Calculations on CuCsO (space group I4/mmm, no. 139) (temperature: 300) with Boltzmann equation in PET-MAD, on a structure that the potential relaxed and DFT didn't yield a mean LTC at room temperature (phonon Boltzmann equation, machine-learned force field) of 1.26 W m⁻¹ K⁻¹, a MLIP-BTE lattice thermal conductivity κL in the best-conducting direction at room temperature of 1.45 W m⁻¹ K⁻¹, a lowest directional lattice thermal conductivity at room temperature from the Boltzmann transport equation with a machine-learning interatomic potential of 1.17 W m⁻¹ K⁻¹, a lattice thermal conductivity anisotropy ratio κ_max/κ_min at room temperature (BTE, machine-learned potential) of 1.23, an isotopically pure mean κL at room temperature (MLIP, BTE) of 1.26 W m⁻¹ K⁻¹ and an average phonon broadening relative to mode frequency at room temperature from the BTE with a machine-learning force field of 4.10 %.